Computed values

Within PET-OMAD-S (machine-learned potential), tetragonal NbW2Ta2 (I4mm, tetragonal) is found to have a volume of the unit cell of 167.5 Å³ and a number of atoms in the cell of 10.

Within r2SCAN, tetragonal ZnMn2Cr (P4/mmm, tetragonal) is found to have a volume of the conventional unit cell of 56.60 Å³, a number of formula units Z of 1 and a volume per atom of 14.15 Å³.

hexagonal Nb2CSi (P63/mmc, hexagonal) was studied in PBEsol, where its unit cell volume (Z = 2) equals 109.1 Å³ and its volume per atom equals 13.64 Å³.

Within r²SCAN+rVV10, tetragonal CdCe2Sb4 (P-4m2, tetragonal) is found to have a unit cell volume of 203.8 Å³ and a number of atoms in the cell of 7.

orthorhombic silver antimony telluride (Amm2, orthorhombic) was studied in r2SCAN, where its cell volume V (Z = 2) equals 223.1 Å³.

Within r²SCAN+U, triclinic BaFe2P2O8 (P1, triclinic) is found to have a unit cell volume of 161.6 Å³ and a number of atoms in the cell of 13.

Al5P2As3 (R3m) was studied in GFN1-xTB (tight binding), where its cell volume V (hexagonal axes) equals 645.9 Å³, its number of atoms in the cell equals 30 and its volume per atom equals 21.53 Å³.

cubic TiSnPb2O6 (Fm-3m, cubic) was studied in MACE-MPA-0 (machine-learned potential), where its volume of the unit cell (Z = 4) equals 530.6 Å³ and its volume per atom equals 13.27 Å³.

Within r²SCAN+rVV10, orthorhombic Cd3MgTe4 (Amm2, orthorhombic) is found to have a unit-cell volume of 548.5 Å³ and a number of formula units Z of 2.

Within PET-OMat-S (machine-learned potential), scheelite-type rubidium pertechnetate is found to have a unit cell volume of 478.7 Å³, a number of atoms in the cell of 24 and a volume per atom of 19.95 Å³.

Within SevenNet-0 (machine-learned potential), cubic AlB3N4 (P-43m, cubic) is found to have a unit cell volume (8 atoms) of 56.58 Å³.

monoclinic C17H16HgO2S2 (P21, monoclinic) was studied in r²SCAN+rVV10, where its volume of the unit cell equals 771.4 Å³ and its number of atoms in the cell equals 76.

orthorhombic gallium(III) selenide (Pbcn, orthorhombic) was studied in LDA, where its unit-cell volume equals 407.0 Å³ and its number of atoms in the cell equals 20.

tetragonal Ga2PdPtCa (P4/nmm, tetragonal) was studied in PBEsol, where its unit cell volume (Z = 2) equals 183.0 Å³.

Within MACE-MPA-0 (machine-learned potential), ScPd6Sb (P4/mmm) is found to have a unit cell volume of 131.5 Å³, a number of atoms in the cell of 8 and a volume per atom of 16.44 Å³.

Within PBEsol, monoclinic ordered Pd5Mg0.5Zn0.5 (C2/m, monoclinic) is found to have a volume of the conventional unit cell (24 atoms) of 349.0 Å³.

Within HSE06, monoclinic HgCdSe2 (Cm, monoclinic) is found to have a unit cell volume of 468.8 Å³, a number of formula units Z of 4 and a volume per atom of 29.30 Å³.

Within r²SCAN+rVV10, SnTe (P63/mmc) is found to have a unit cell volume (8 atoms) of 256.7 Å³.

Ba2InCrTe5 (Cmc21) was studied in r²SCAN+rVV10, where its unit cell volume (Z = 4) equals 1237 Å³ and its volume per atom equals 34.35 Å³.

Within MACE-MPA-0+D3(BJ) (machine-learned potential), monoclinic antimony sulfobromide (C2/m, monoclinic) is found to have a unit cell volume of 329.1 Å³ and a number of atoms in the cell of 12.

tetragonal PdHfHg (P4/nmm, tetragonal) was studied in HSE06, where its unit-cell volume equals 116.2 Å³ and its number of atoms in the cell equals 6.

rhombohedral GaIn4N2As3 (R3m, rhombohedral) was studied in PBEsol, where its volume of the unit cell (hexagonal axes, Z = 3) equals 654.8 Å³.

Within PET-OMAD-S (machine-learned potential), orthorhombic NbHfSi4 (F222, orthorhombic) is found to have a unit cell volume of 361.6 Å³ and a number of formula units Z of 4.

Within PET-OMat-S+D3(BJ) (machine-learned potential), CdI2-type vanadium(II) chloride (remark: not the ground state) is found to have a volume of the conventional unit cell (3 atoms) of 62.54 Å³.